[PBEsol, on the structure from B3LYP] lithium strontium nitride (LiSrN) [No. 131]: PBEsol high-frequency dielectric constant = 6.82